{"compound": "orthorhombic CsB3O5", "space_group": "P2_12_12_1", "method": "revPBE+D3", "ΔE_f [eV atom⁻¹]": -2.35}
{"compound": "orthorhombic Cs2AgF4 (cesium silver fluoride)", "space_group": "Cmce", "method": "r2SCAN+rVV10", "ΔE_f [eV atom⁻¹]": -2.37}
{"compound": "orthorhombic TmAcSc2O6 (thulium actinium scandium oxide)", "space_group": "Pmc2_1", "method": "r2SCAN", "ΔE_f [eV atom⁻¹]": -3.82}
{"compound": "tetragonal RbNa2MnS4 (rubidium sodium manganese sulfide)", "space_group": "I-42m", "method": "r2SCAN+rVV10", "ΔE_f [eV atom⁻¹]": -1.00}
{"compound": "triclinic AgBi6O20As4", "space_group": "P-1", "method": "r2SCAN", "ΔE_f [eV atom⁻¹]": -1.34}
{"compound": "orthorhombic Ca-Ag-Zn-Al compound CaAgZn2Al", "space_group": "Imm2", "method": "vdW-DF3-opt2", "remark": "doubtful: it includes the strain energy of another functional's geometry", "ΔE_f [eV atom⁻¹]": -0.26}
{"compound": "hexagonal Au-Zn compound AuZn3", "space_group": "P6_3/mmc", "method": "r2SCAN", "ΔE_f [eV atom⁻¹]": -0.16, "measured": "AuZn3 (Pm-3n): formation enthalpy = -93.8 kJ/mol (298 K)"}
{"compound": "tetragonal Ti-Nb-Ru-Al compound TiNbRu4Al2", "space_group": "P4/mmm", "method": "r2SCAN", "ΔE_f [eV atom⁻¹]": -0.80}
{"compound": "WCrO6", "system": "sheet", "method": "r2SCAN", "ΔE_f [eV atom⁻¹]": -1.80}
{"compound": "Li3HoBi2S6", "space_group": "C2/m", "method": "r2SCAN", "ΔE_f [eV atom⁻¹]": -1.27}
{"compound": "monoclinic Ta-V-Co-Ni compound Ta2VCo2Ni", "space_group": "C2/m", "method": "HSE06", "ΔE_f [eV atom⁻¹]": -0.01}
{"compound": "monoclinic Sc-Ag-Ga compound Sc3Ag2Ga4", "space_group": "C2/m", "method": "SevenNet-l3i5 (machine-learned potential)", "ΔE_f [eV atom⁻¹]": -0.50}
{"compound": "triclinic C27H20Br2O3", "space_group": "P1", "method": "r2SCAN+rVV10", "ΔE_f [eV atom⁻¹]": -0.09}
{"compound": "tetragonal RbPrTe4 (rubidium praseodymium telluride)", "space_group": "P4/nbm", "method": "r2SCAN+rVV10", "ΔE_f [eV atom⁻¹]": -1.15}
{"compound": "rhombohedral Ga7N5P2", "space_group": "R3m", "method": "optPBE-vdW", "remark": "doubtful: it includes the strain energy of another functional's geometry", "ΔE_f [eV atom⁻¹]": -0.30}
{"compound": "monoclinic Ga6SbAs5", "space_group": "Cm", "method": "r2SCAN+rVV10", "remark": "doubtful: it includes the strain energy of another functional's geometry", "ΔE_f [eV atom⁻¹]": -0.24}
{"compound": "A15 SnTa3", "method": "r2SCAN", "ΔE_f [eV atom⁻¹]": -0.08}
{"compound": "hexagonal Cr4MoN3 (chromium molybdenum nitride)", "space_group": "P6_3/mmc", "method": "r2SCAN", "remark": "not the ground state; doubtful", "ΔE_f [eV atom⁻¹]": -0.39}
{"compound": "monoclinic La4GeBiSe2", "space_group": "P2/m", "method": "r2SCAN+rVV10", "ΔE_f [eV atom⁻¹]": -1.73}
{"compound": "monoclinic KLa2NbO6 (potassium lanthanum niobium oxide)", "space_group": "C2/m", "method": "WC", "remark": "doubtful: it includes the strain energy of another functional's geometry", "ΔE_f [eV atom⁻¹]": -3.06}
{"compound": "rhombohedral AuSb2Te", "space_group": "R-3m", "method": "r2SCAN+rVV10", "ΔE_f [eV atom⁻¹]": -0.03}
{"compound": "Hg3As2BrCl", "space_group": "P1", "method": "r2SCAN+D3(BJ)", "ΔE_f [eV atom⁻¹]": -0.37}
{"compound": "cubic Mg-La-Ni compound MgLaNi4", "space_group": "F-43m", "method": "PBEsol", "ΔE_f [eV atom⁻¹]": -0.30}
{"compound": "In2Ga2As3Sb", "space_group": "Cmm2", "method": "PBEsol", "ΔE_f [eV atom⁻¹]": -0.18}